DFT results

Q: What does r2SCAN give for Li8NbO6 in P-1?
A: The largest spin magnetic moment in an atom-centered sphere is 0.46 Bohr magnetons.

Q: What does r2SCAN+rVV10 give for CrPSe₄ in C2/m, monoclinic?
A: The largest spin magnetic moment in an atom-centered sphere is 2.87 Bohr magnetons.